Simulation summary

[r2SCAN+rVV10] Mn6SiC2F6 in P-31m: unit cell volume = 179.5 Å³, number of formula units Z = 1
[r2SCAN+U+rVV10] MoFeO4Cl in P4/nmm: conventional cell volume = 226.1 Å³, number of formula units Z = 2
[PET-MAD-S 1.6 (machine-learned potential)] Mg3NP in Pm-3m: unit cell volume (Z = 1) = 70.88 Å³, volume per atom = 14.18 Å³
[DFT-HSE06] La4In2O in I4/mmm: cell volume V (14 atoms) = 423.5 Å³
[DFT-PBE] BaTiO3 (barium titanate) in Amm2: volume of the unit cell = 136.9 Å³, number of formula units Z = 2, volume per atom = 13.69 Å³
[r2SCAN+rVV10] C10H10F6N2Ti in Ibam: unit cell volume (Z = 4) = 1061 Å³
[PBE+D3(BJ)] ZrTe2 (zirconium ditelluride) in P-3m1: cell volume V (3 atoms) = 85.08 Å³
[SCAN] MgAs2 in I4122: conventional cell volume = 288.6 Å³, number of formula units Z = 4